First-principles data

## Ta4AlC3 (P63/mmc)
r2SCAN results
bulk resistivity at room temperature: 50.0 μΩ·cm
measured: resistivity 38.6 μΩ cm (β, ceramic)

## intermetallic Ca₃Ni₄Zn₄ (I4̄3m)
r2SCAN results
mean atomic volume: 17.9 Å3/atom